First-principles data

[DFT-r2SCAN] Y₂FeIr₄Si₃ (P4̄m2): E_above_hull = 6 meV/atom, cohesion energy = 6.57 eV atom⁻¹, D(E_F) = 0.43 per eV per atom, γ_bare = 10.2 mJ/(mol K²), crystal density = 10.87 g/cm³, ΔH_f (incl. SOC) = -1.016 eV atom⁻¹
[PBEsol+DMFT] FeB-type TiSi (Pnma), (001) biaxial strain, ε = +0.5%: Sommerfeld coefficient γ = 1.306 mJ/(mol K²)
[DFT-r2SCAN] Mg3Ag4Al2 (C2/m): E_above_hull = 62 meV/atom, cohesion energy = 2.75 eV atom⁻¹, D(E_F) = 0.25 per eV per atom, γ_bare = 5.31 mJ/(mol K²), crystal density = 5.76 g/cm³
[r2SCAN, harmonic] Li₂Ag₆Al (P4₂/mnm): band-edge frequency ratio f_upper/f_lower of the first phononic bandgap calculated with r2SCAN (1 if no gap exists) = 1.36, r2SCAN ZPE = 30.0 meV/atom, phonon entropy at 298 K calculated with r2SCAN = 331.2 J/(mol K)
[DFT-r2SCAN] Rh4Cu3 (I4/mmm): E_above_hull = 51 meV/atom, cohesion energy = 4.73 eV atom⁻¹, D(E_F) = 1.08 per eV per atom, γ_bare = 17.78 mJ/(mol K²), crystal density = 11.08 g/cm³
[DFT-r2SCAN] Zr₆CoPd₂ (P6̄2m): E_above_hull = 72 meV/atom, cohesion energy = 5.56 eV atom⁻¹, D(E_F) = 0.79 per eV per atom, γ_bare = 16.65 mJ/(mol K²), crystal density = 7.72 g/cm³
[PBEsol+DMFT] LaFe₂Ga (P6₃/mmc), same cell size and shape as LaFe₂Si: Sommerfeld coefficient γ = 96.64 mJ/(mol K²)
[PBEsol+DMFT] MoB (Pnma): Sommerfeld coefficient γ = 3.206 mJ/(mol K²) [measured: MoB (phase not stated): Sommerfeld coefficient 2.32 mJ/(mol K²)]